Computed values

formula & symmetry & case & functional & remark & result & experiment \\
\hline
α-Bi$_{2}$O$_{5}$Se & - & - & r2SCAN+rVV10 & - & 50 K vibrational entropy 32.0 J/(mol K); 100 K vibrational entropy 81.6 J/(mol K); 200 K vibrational entropy 161.6 J/(mol K); 298 K vibrational entropy 221.6 J/(mol K); 600 K vibrational entropy 344.8 J/(mol K); 1000 K vibrational entropy 443.2 J/(mol K) & standard entropy = 240 J/(mol K) (polycrystal, 298.15 K, decomposition equilibrium) \\
orthorhombic titanium zirconium carbide TiZr$_{2}$C$_{2}$ & No. 71 & - & PBEsol+DMFT & - & electronic specific heat coefficient C$_{el}$/T 6.810 mJ/(mol K²) & - \\
Cr3Co3B8 & Pmm2 & - & DFT-r2SCAN & - & convex hull distance ΔE$_{hull}$ 25 meV/atom; cohesive energy 5.61 eV per atom; DOS at E$_{F}$ 0.38 per eV per atom; unenhanced Sommerfeld coefficient γ 12.6 mJ/(mol K²); crystallographic density D$_{x}$ 6.51 g/cc & - \\
monoclinic SbScSe$_{3}$ & No. 11 & - & r2SCAN+rVV10 & - & 50 K vibrational entropy 24.5 J/(mol K); 100 K vibrational entropy 71.5 J/(mol K); 200 K vibrational entropy 142.5 J/(mol K); 298 K vibrational entropy 189.0 J/(mol K); 600 K vibrational entropy 274.0 J/(mol K); 1000 K vibrational entropy 337.5 J/(mol K) & - \\
Co2AlSi3 & Pn-3m & - & PET-OMAD-S (machine-learned potential) & - & isotropically averaged linear thermal expansion coefficient (TEC) at room temperature 14.71 10⁻⁶/K; Grüneisen parameter at room temperature 2.526; heat capacity at constant pressure (300 K) 132.72 J/(mol K); S at 298.15 K 126.24 J/(mol K) & - \\
rhombohedral manganese hafnium oxide MnHfO$_{3}$ & No. 161 & - & harmonic phonons (r2SCAN+U, with PBEsol+U's Born charges) & - & r2SCAN+U top-to-bottom frequency ratio of the first phonon gap (1 if gapless) 1.05; zero-point vibrational energy (ZPVE) calculated with r2SCAN+U 59.8 meV/atom; r2SCAN+U vibrational entropy S$_{vib}$ at 298 K 106.5 J/(mol K); C$_{V}$ at 298 K (harmonic, r²SCAN+U) 100.0 J/(mol K) & - \\
amorphous Ni44Ta31B18P7 & - & - & DFT-r2SCAN & a learned potential made the glass & electronic density of states at the Fermi energy 0.59 per eV per atom; bare electronic specific heat coefficient 1.7 ×10⁻⁴ k_B/K per atom & - \\
Zr4Zn2In & Cc & - & DFT-r2SCAN & - & convex hull distance ΔE$_{hull}$ 80 meV/atom; cohesive energy 4.27 eV per atom; DOS at E$_{F}$ 0.61 per eV per atom; unenhanced Sommerfeld coefficient γ 10.08 mJ/(mol K²); crystallographic density D$_{x}$ 7.04 g/cc & - \\
orthorhombic niobium iridium germanide NbIrGe & No. 62 & - & DFT-r2SCAN & - & convex hull distance ΔE$_{hull}$ 138 meV/atom; cohesive energy 6.40 eV per atom; DOS at E$_{F}$ 0.20 per eV per atom; unenhanced Sommerfeld coefficient γ 1.38 mJ/(mol K²); crystallographic density D$_{x}$ 12.71 g/cc; formation energy with SOC -0.579 eV per atom & - \\
orthorhombic intermetallic Sr$_{2}$Ag$_{2}$Al & No. 43 & - & DFT-r2SCAN & - & convex hull distance ΔE$_{hull}$ 10 meV/atom; cohesive energy 2.87 eV per atom; DOS at E$_{F}$ 0.77 per eV per atom; unenhanced Sommerfeld coefficient γ 9.05 mJ/(mol K²); crystallographic density D$_{x}$ 5.06 g/cc & - \\
CsTlAg2I4 & P4/mcc & element: Ag & r2SCAN+rVV10, harmonic & - & upper edge divided by lower edge of the lowest-frequency gap in the r2SCAN phonon spectrum (set to 1 without a gap) 1; zero-point energy (ZPE) calculated with r2SCAN 12.0 meV/atom; entropy of lattice vibrations at 298 K at the r2SCAN level 458.4 J/(mol K); average vibrational frequency of Ag (r2SCAN) 64 cm^-1; r²SCAN average force constant of silver 34 N/m; single-axis r.m.s. atomic displacement √⟨u²⟩ of Ag at T = 0 K (r2SCAN meta-GGA) 0.0583 Å & - \\
hexagonal molybdenum phosphide (MoP) & - & - & DFT-PBEsol & - & isotropically averaged linear thermal expansion coefficient (TEC) at room temperature 5.207 10⁻⁶/K; Grüneisen parameter at room temperature 1.464; heat capacity at constant pressure (300 K) 42.76 J/(mol K); S at 298.15 K 41.04 J/(mol K) & - \\